compound; space group; case; functional; remark; surface energy γ [J m-2]
NiAs-type ScTe; P6₃/mmc; (101̄1) face; r²SCAN; -; 0.79
Sc₃Ni₈Zn₃Al₂; Pm3̄m; (221) face, spin polarization neglected; r²SCAN; -; 1.80
LuYO₂(O₂); Cm; (010) face, terminated by LuYO2(O2) over LuYO2(O2); r²SCAN; -; 1.54
WAlSi; Fdd2; (111) face; r²SCAN; -; 2.26
SrW6Br6Cl8; R-3; (10-14) surface; r²SCAN; -; 0.19
NiAs-type PtSb; P6₃/mmc; (101̄0) face, terminated by Sb over 2 Pt; r²SCAN; -; 0.61
MgHf₄Zn₅; P4/mmm; (110) face, thickness t = 6.9 Å; PBEsol; -; 1.66
FeCr₂S₄; C2/m; (100) face, terminated by a half-occupied layer of Fe over 2 S; r²SCAN; -; 0.68
trirutile Bi₂MgO₆; -; (110) face, terminated by 3 O over Bi₄Mg₂O₆; r²SCAN; -; 1.03
Hg₄TeSeS₂; I4̄2m; (102) face; r²SCAN+rVV10; -; 0.29
Cu₇Au₅; P4/mmm; (001) face; r²SCAN; -; 1.37
Ba₂GeO₄; P2₁/c; (010) face; r²SCAN; -; 0.73
Li₂IrAl; F4̄3m; (111) face; PBEsol; -; 1.13
ScZr2N3; P-3m1; (10-11) surface, ending in half a plane of N over Zr, N and Sc; r²SCAN; -; 2.01
NaAgF₂; P3m1; (011̄1) face; r²SCAN; may be polar; 0.38
Sc₃SiS₂; Immm; (011) face, terminated by a half-occupied layer of Sc over S, Sc and Si; r²SCAN; -; 1.28
eta6-Cu₅Sn₄; -; (101̄) face; r²SCAN; -; 0.86
Sc₃Sn; Pm3̄m; (111) face, thickness t = 7.7 Å; LDA; doubtful: it includes the strain energy of another functional's geometry; 1.30
ZnInGaO₄; Cmcm; (010) face, terminated by 2 O over ZnGa; r²SCAN; -; 1.30
ScTi₈Nb₈Sb₇O₄₈; P1; (101̄) face; r²SCAN; -; 0.91
Ag₇Cu₃; Amm2; (010) face, thickness t = 6.0 Å; HSE06; doubtful: it includes the strain energy of another functional's geometry; 0.94
LiBe₂H₃(BH₄)₂; I4̄; (100) face; r²SCAN; -; 0.09
VCrSi₄; P2; (010) face; r²SCAN; -; 1.92
Ni3CuGa6; P3m1; (01-14) surface, no spin; r²SCAN; -; 1.41
Rb2SnCl2F2; Pnma; (401) surface; r²SCAN+rVV10; -; 0.23
Sc₄CoCu₃; P4/mmm; (110) face, thickness t = 4.5 Å; r²SCAN; doubtful; 1.43
Ti6PtIn; Pm-3; (100) surface; r²SCAN; -; 1.88
TiW₂Co; Fm3̄m; (221) face; PBEsol; -; 2.75
Sr₄Bi₃Te; Im3̄m; (321) face; r²SCAN+rVV10; -; 0.44
Ag₅Te₄; I4/m; (001) face; r²SCAN+rVV10; -; 0.45
Ta₄CoC₂; Cmcm; (001) face; r²SCAN; -; 3.01
epsilon-GaSe; -; (0001) face; r²SCAN+rVV10; -; 0.13